First-principles data

- tetragonal MoTa<sub>2</sub>V (P4/mmm, No. 123): DFT-r2SCAN EFG V<sub>zz</sub> (Ta) -0.54 ×10²¹ V/m², asymmetry parameter η of the Ta EFG tensor 0.00, magnitude of e²qQ/h at the Ta site 41.2 MHz, max. NQR freq. (Ta) 8.83 MHz, EFG V<sub>zz</sub> (V) 0.09 ×10²¹ V/m², asymmetry parameter η of the V EFG tensor 0.00